Calculated properties

crystal, space group, method, result
Ge2BiGa3S8, C222, SevenNet-0 (machine-learned potential), volume of the conventional unit cell (Z = 2) 598.8 Å³; volume per atom 21.39 Å³
SrZnC2N4, Cmcm, DFT (r2SCAN), conventional cell volume (32 atoms) 457.8 Å³
KMgAs, P4/nmm, r2SCAN+rVV10, volume of the unit cell (Z = 2) 158.1 Å³; volume per atom 26.35 Å³
AgInSnSe4, Imma, DFT (r2SCAN), volume of the conventional unit cell (Z = 4) 732.4 Å³